weberite-type La3NbO7 (Pnma), -1.2% isotropic strain within the (100) plane | DFT-PBEsol | static dielectric constant ε_0 34.5
Cd3STe2 (Imm2), -1% isotropic strain within the (001) plane | hybrid DFT (HSE06) | softest optical mode frequency at q = 0 (negative if unstable) 38.02 cm⁻¹